{"formula": "NaCdPuCl6", "sg": "P-31c, #163", "xc": "r2SCAN+U", "site-resolved magnetic moment (Pu) [μB]": 4.72}
{"formula": "niobium nitride", "sg": "I4_1md, #109", "xc": "r2SCAN", "ε_s": 25.1}